Computed values

compound, space group, functional, remark, highest zone-center phonon [cm-1]
AgHSe, Aem2, r2SCAN+D3(BJ), without LO-TO splitting, 2355